Simulation summary

Crystal & Space group & System & Theory & Frequency below which heat is carried (50%) [cm-1] & Frequency below which heat is carried (90%) [cm-1] \\
\hline
CaAgP & Pnma, No. 62 & temp. 600 K & r2SCAN & 42 & 202 \\
ordered MgSe0.5S0.5 & P-4m2, No. 115 & temp. 600 K & r2SCAN & 60 & 133 \\
double perovskite NaLa2OsO6 & - & temp. 300 K & r2SCAN & 47 & 115 \\
BaAs2P & C2/m, No. 12 & temp. 300 K & r²SCAN+rVV10 & 41 & 92 \\